Computed values

Formula & Space group & Case & Theory & Remark & Formation energy from the elements [eV atom⁻¹] & experiment \\
\hline
Fr2Li3Cl5 & C2/m & - & DFT (PBEsol) & - & -1.90 & - \\
ZrTiCo$_2$Cu$_2$In$_2$ & #115 & - & DFT (PBEsol) & - & -0.20 & - \\
Ca$_2$Ge$_{0.25}$Si$_{0.75}$O$_4$ & #62 & chemically disordered alloy & r2SCAN meta-GGA & - & -3.19 & - \\
NaClO3 & P213 & - & r2SCAN meta-GGA & - & -0.73 & formation enthalpy -365.8 kJ/mol (cubic) \\
K$_2$TlGaSe$_6$ & #8 & - & PET-OMAD-S (machine-learned potential) & - & -0.47 & - \\
RuSn$_2$ & #140 & - & r2SCAN meta-GGA & - & -0.09 & - \\
MgBeSnPbAs$_4$ & #5 & C2 atomic arrangement & PBEsol+D3(BJ) & doubtful: it includes the strain energy of another functional's geometry & -0.06 & - \\
Al$_2$Mo$_3$N$_6$ & #182 & - & r2SCAN meta-GGA & - & -0.96 & - \\